Within DFT (PBEsol), monoclinic Fe₄Pt₃Ag₂ intermetallic (#12) is found to have a conventional cell volume (Z = 2) of 250.9 Å³.
Within DFT (PBEsol), monoclinic gallium aluminum nitride (Ga₅AlN₆) (#8) is found to have a unit cell volume (24 atoms) of 269.1 Å³.
Within DFT (PBEsol), orthorhombic Te (#65) is found to have a volume of the unit cell of 62.16 Å³ and a number of atoms in the cell of 2.
Within SCAN+rVV10, rhombohedral cesium niobium bromide (CsNbBr₆) (#166) is found to have a conventional cell volume (hexagonal axes, 24 atoms) of 879.3 Å³ and a volume per atom of 36.64 Å³.
Within DFT (PBEsol), orthorhombic Cd₃MgS₂Se₂ (#35) is found to have a volume of the unit cell (16 atoms) of 413.0 Å³.
Within PET-OMAD-S (machine-learned potential), orthorhombic tungsten molybdenum nitride (W₅MoN₆) (#25) is found to have a unit-cell volume of 120.8 Å³ and a number of atoms in the cell of 12.
tetragonal CaNiBN (#129) was studied in DFT (r2SCAN), where its unit-cell volume equals 93.20 Å³ and its number of formula units Z equals 2.
Within DFT (r2SCAN), orthorhombic CrFe₂Rh₅ intermetallic (#55) is found to have a cell volume V of 215.0 Å³ and a number of atoms in the cell of 16.